Calculated properties

Crystal	Space group	Method	Reflectance (450 nm) [%]	Reflectance (550 nm) [%]	Reflectance (633 nm) [%]	Reflectance (650 nm) [%]
BaLa$_{2}$Ga$_{6}$	P6/mmm, No. 191	DFT (r2SCAN)	47	43	38	39
CaCu2In	Pmma	DFT (r2SCAN)	55	65	67	66
Ba$_{2}$Pd$_{5}$Cu$_{5}$	Pmmm, No. 47	DFT (r2SCAN)	49	51	51	52
Ti$_{2}$MnRh$_{3}$	Cmmm, No. 65	DFT (r2SCAN)	55	51	53	53
ScCu$_{2}$As$_{2}$	P$\bar{3}$m1, No. 164	DFT (r2SCAN)	40	33	38	38
Ca3Pd8Pt	R-3m	DFT (r2SCAN)	52	61	64	63
ScZrAu$_{6}$	Pmm2, No. 25	DFT (r2SCAN)	40	51	53	54
Ni$_{2}$IrPt	R$\bar{3}$m, No. 166	DFT (r2SCAN)	65	73	74	75
Ca$_{2}$Zn$_{3}$Ga	Fmmm, No. 69	DFT (r2SCAN)	60	67	78	79
Co$_{3}$Rh$_{2}$	C2/m, No. 12	DFT (r2SCAN)	64	67	66	66
Zr$_{3}$Ni$_{7}$As$_{4}$	C2/m, No. 12	DFT (r2SCAN)	48	49	51	51
Ta$_{3}$Mo$_{2}$Pd	P4/mmm, No. 123	DFT (r2SCAN)	56	62	62	61
Sc$_{6}$AlSn$_{2}$	P$\bar{6}$2m, No. 189	DFT (r2SCAN)	45	47	55	57
Ba$_{2}$Sr$_{2}$Pt	P4/mmm, No. 123	DFT (r2SCAN)	24	58	66	65
Mg2Ag5Zn5	C2/m	DFT (r2SCAN)	70	71	73	74
Y$_{2}$PtCuAl$_{4}$	Amm2, No. 38	DFT (r2SCAN)	52	54	56	57